Computed values

PtSnO₄ (P2₁2₁2), temperature: 300 by r2SCAN meta-GGA -> lattice thermal conductivity in its best direction at 300 K by the Boltzmann equation in r2SCAN 21.03 W/(m K), mean lattice thermal conductivity with one isotope of each element at 300 K by the Boltzmann equation in r2SCAN 18.89 W/(m K), share of the heat-carrying phonons' scattering that is by four-phonon collisions at 300 K by the Boltzmann equation in r2SCAN 13.9 %, free path beyond which half of the heat is carried at 300 K by the Boltzmann equation in r2SCAN 48.3 nm, lattice thermal conductivity along a at 300 K by the Boltzmann equation in r2SCAN 16.42 W/(m K), lattice thermal conductivity along b at 300 K by the Boltzmann equation in r2SCAN 18.03 W/(m K)
Ca₃MnFe₂O₈ (P2₁) by r2SCAN+U -> energy above hull 0.0 meV/atom, density 4.22 g/cm³